| compound | symmetry | system | method | remark | result |
|---|---|---|---|---|---|
| Cd4PbS4Se | R3m | on the lattice of Cd4HgS4Se | DFT-PBEsol | - | lowest q = 0 optical phonon frequency ν_opt (minus sign if imaginary) -28.30 cm-1 |
| trigonal Rb2ZrAs2S6 | P-3 | - | r2SCAN+rVV10 | without LO-TO splitting | highest-frequency Γ mode without LO–TO splitting 390 cm-1 |
| alpha-GeSe | Pnma | at 600 K | r2SCAN+rVV10 | - | κph 2.2 W m⁻¹ K⁻¹; kL (no isotope scattering) 2.2 W m⁻¹ K⁻¹; polycrystalline lattice thermal conductivity (100 nm grain size) 1.9 W m⁻¹ K⁻¹; thermal diffusivity α (lattice only) 1.3 mm²/s; heat capacity at constant volume (Cv) 1.73 MJ/(m³ K); heat-capacity-weighted anharmonic phonon linewidth as a percentage of frequency 2.5 |
| orthorhombic Zr2S (010) | Pnnm | terminated by S (out of ZrS), with a half-occupied layer of Zr, Zr (out of ZrS), S, Zr, Zr2S, Zr, Zr, Zr2S, Zr, S, ZrS, 2 Zr, ZrS and S beneath | DFT (r2SCAN) | - | outward shift δz of outer S atoms with respect to mid-slab -0.19 Å |
| AgP3O8 | C2/m | - | DFT (r2SCAN) | - | hull distance 42 meV/atom; E_coh 4.88 eV per atom; crystallographic density Dx 3.83 g/cc |
| tetragonal Ba4Zr3O10 | I4/mmm | K substituting for Ba, site 4e at 0 0 0.3 | r2SCAN with HSE06 band edges | - | FWHM at 300 K of the luminescence from electron capture by a centre of charge 0 0.64 eV |
| trigonal Ba3Ag2Zn2Sb4 | P-3m1 | - | r2SCAN+rVV10 | - | rigidity modulus 24.3 GPa; tensile modulus 62.1 GPa; ν 0.28; crystallographic density Dx 6.21 g/cc; bulk modulus of elasticity 45.1 GPa; AU 0.55 |
| Mg2In12Sn5 | C2/m | - | DFT (r2SCAN) | - | ħω_p 5.28 eV; root-mean-square Fermi velocity 8.44 ×10⁵ m/s; ρλ 15.9 ×10⁻¹⁶ Ω m²; lowest Drude plasma frequency 4.39 eV; ωp,max 6.24 eV; ρλ along the most favorable axis 12.6 ×10⁻¹⁶ Ω m² |
| orthorhombic CaZn2O3 | Immm | - | DFT (r2SCAN) | - | electron effective mass m* 0.31 m_0 |
| monoclinic ferric titanate | C2/c | - | r2SCAN+U | - | dω/dP of the highest-frequency phonon 4.9 cm-1/GPa; Grüneisen constant of the highest-frequency vibration 1.33; minimum mode Grüneisen parameter for frequencies at or above 50 cm-1 0.22; K 204 GPa |
| triclinic KCaCo2Cl8 | P-1 | - | r2SCAN+U+rVV10 | - | Vzz(K) 0.64 ×10²¹ V/m²; electric field gradient asymmetry η at the potassium nucleus 0.81; magnitude of the K quadrupole coupling constant 0.933 MHz; highest K NQR frequency 0.515 MHz; Vzz(Ca) 0.64 ×10²¹ V/m²; electric field gradient asymmetry η at the calcium nucleus 0.80 |
| orthorhombic ordered InP0.2As0.8 (010) | Imm2 | 10.7 Å film | hybrid DFT (HSE06) | - | specific surface energy 0.6 J m-2 |
| orthorhombic ordered VMo0.5W0.5 | Pmmm | - | r2SCAN+SOC | - | electronic density of states near the Fermi level (within about 0.4 eV) 0.914 states/eV per atom; mixing energy relative to VMo and VW in the Cmmm structure 1.187 meV/atom |
| sulvanite copper niobium sulfide | - | - | r2SCAN shifted to the HSE06 gap | - | long-wavelength limit of the optical refractive index n∞ 2.54; ε∞ 6.44; optical constant n at 589 nm 2.74; Abbe value 9.3; lowest photon energy with direct absorption coefficient α_dir ≥ 1 μm⁻¹ 3.16 eV; theoretical absorption onset relative to the band gap 0.53 eV |
| rhombohedral CaCd3Cl8 | R-3m | - | r2SCAN+rVV10 shifted to the HSE06 gap | - | lowest photon energy with direct absorption coefficient α_dir ≥ 1 μm⁻¹ 5.20 eV; theoretical absorption onset relative to the band gap 0.19 eV; lowest photon energy with direct absorption coefficient α_dir ≥ 10 μm⁻¹ 6.00 eV; direct optical absorption coefficient α at λ = 589 nm 0.00 per μm; maximum theoretical PV efficiency for a 0.5-micrometer-thick absorber (direct absorption only) 0.0 % |
| orthorhombic K2MoO2(PO4) | Fmm2 | - | r2SCAN+U | - | separation of the two highest valence bands in the VBM spin channel 1.46 eV |
| monoclinic zirconia | P21/c | defect pair of Cl substituting for O and Ge substituting for Zr | hybrid DFT (HSE06) | - | E(+/−) - E_VBM 3.83 eV; E_CBM - E(+/−) 1.38 eV |
| triclinic Li5Fe3Ti2O10 | P1 | - | DFT (r2SCAN) | - | theoretical energy gap 0.4 eV |
| CsKGeSe2S | C2/m | - | hybrid DFT (HSE06) | - | theoretical energy gap 2.5 eV |
| Cd3ZnS4 | P-43m | N on S's site, in the growth that favours it most | r2SCAN with HSE06 band edges | - | formation energy (EF = Eg/2) 2.88 eV |
| PtP2O7 | P21/c | neutral Pt vacancy, site 2a at 0 0 0, Pt-rich | DFT (r2SCAN) | - | unrelaxed E_form 9.15 eV; Δμ_tot 2 μ_B |
| orthorhombic ZrPtGe | Pnma | P as a dilute alloying solute | DFT (r2SCAN) | it replaces Ge; with a chemical potential of -0.78 eV for the replaced atom | heat of solution with respect to the pure elemental solute -1.16 eV |
| Co-åkermanite (Ca2CoSi2O7) | - | (110) face, Ca-terminated, with 2 O beneath, from the bulk band edges | hybrid DFT (HSE06) | - | E_vac − E_VBM 5.6 eV |
| Mg4Zn2STe5 | P3m1 | - | optB88-vdW | - | electronic density of states near the Fermi level (within about 0.4 eV) 0.205 states/eV per atom |